Computed values

RbSb(BF4)F3 (space group R3m); DFT (PBE); volume of the conventional unit cell (hexagonal axes): 615.9 Å³; number of atoms in the cell: 30
VFe (space group Pm-3m); DFT (PBEsol); volume of the conventional unit cell: 22.89 Å³; number of atoms in the cell: 2
AlB<sub>2</sub>P<sub>2</sub>As (space group Imm2); r2SCAN meta-GGA; volume of the conventional unit cell (Z = 2): 180.0 Å³
Ba<sub>2</sub>InTeSe<sub>5</sub> (space group Cmc2<sub>1</sub>); r2SCAN+rVV10; volume of the conventional unit cell: 1094 Å³; number of formula units Z: 4; volume per atom: 30.40 Å³